Calculations on monoclinic PdSc2O4 (P21/c, #14) with DFT (r2SCAN) yield a formation energy of -2.85 eV/atom.

Calculations on tetragonal FrAuPo2 (P4/mbm, #127) with r²SCAN+rVV10 yield a formation energy of -0.44 eV/atom.

Calculations on MgCdZn2Se3S (Cm) with MACE-MPA-0+D3(BJ) (machine-learned potential) yield a formation energy of -0.83 eV/atom.

With vdW-DF-cx, we obtain for spinel ZnCr2S4 (Fd-3m) a formation energy of -0.80 eV/atom.

With DFT (r2SCAN), we obtain for tetragonal Ag2CuSnS4 (I-42m, #121) a formation energy of -0.31 eV/atom.

With DFT (r2SCAN), we obtain for rhombohedral calcium orthotellurate (R-3, #148) a formation energy of -2.62 eV/atom.

Calculations on orthorhombic MnFeCo2Ge2 (Pmc21, #26) (1 + 1 superlattice) with DFT (LDA) (remark: doubtful: it includes the strain energy of another functional's geometry) yield a formation energy of -0.11 eV/atom.

With DFT (r2SCAN), we obtain for trigonal Y4O5 (P-3m1, #164) a formation energy of -3.52 eV/atom.

Calculations on rhombohedral Zr3O (R-3c, #167) with DFT (r2SCAN) yield a formation energy of -1.52 eV/atom.

Calculations on tetragonal Hf3TiGa4Sb4 (I4mm, #107) with DFT (PBEsol) yield a formation energy of -0.38 eV/atom.

Calculations on orthorhombic CaNi2PtAl2 (Cmmm, #65) with r²SCAN+rVV10 yield a formation energy of -0.71 eV/atom.

With r²SCAN+rVV10, we obtain for Zn2Hg3Te5 (I-4m2) (remark: doubtful: it includes the strain energy of another functional's geometry) a formation energy of -0.29 eV/atom.